Simulation summary

* zinc-blende SiGe: optB88-vdW volume of the conventional unit cell (8 atoms) 175.0 Å³, volume per atom 21.87 Å³
* Pb$_{4}$SnSeTe$_{4}$ (I4mm): r2SCAN volume of the conventional unit cell (20 atoms) 673.1 Å³, volume per atom 33.66 Å³
* alpha-Zr (P63/mmc): PBEsol volume of the conventional unit cell (2 atoms) 44.91 Å³
* CuPt-ordered In$_{2}$AsSb (R3m): PET-MAD-S 1.6 (machine-learned potential) volume of the conventional unit cell (hexagonal axes) 379.1 Å³, number of formula units Z 3